{"formula": "K2BaCdBiSb", "sg": "Pmc21", "xc": "r²SCAN+rVV10 shifted to the HSE06 gap", "calculated absorption onset energy minus bandgap [eV]": 0.10, "E_onset (direct absorption, α = 10/μm) [eV]": 1.62, "direct absorption coefficient at 589 nm [per μm]": 31, "ideal solar cell efficiency for a 0.5 μm thick absorber with direct absorption only [%]": 10.8}
{"formula": "CsNaNpTe3", "sg": "P21/m", "xc": "r²SCAN+rVV10 shifted to the HSE06 gap", "calculated absorption onset energy minus bandgap [eV]": 0.09}
{"formula": "In2Se5", "sg": "C2/c", "xc": "r²SCAN+rVV10 shifted to the HSE06 gap", "calculated absorption onset energy minus bandgap [eV]": 0.10, "E_onset (direct absorption, α = 10/μm) [eV]": 2.72, "direct absorption coefficient at 589 nm [per μm]": 2.1, "ideal solar cell efficiency for a 0.5 μm thick absorber with direct absorption only [%]": 21.6}
{"formula": "US2Cl2", "sg": "C2/m", "xc": "r²SCAN+rVV10 shifted to the HSE06 gap", "calculated absorption onset energy minus bandgap [eV]": 0.10, "E_onset (direct absorption, α = 10/μm) [eV]": 3.37, "direct absorption coefficient at 589 nm [per μm]": 0.00, "ideal solar cell efficiency for a 0.5 μm thick absorber with direct absorption only [%]": 7.8}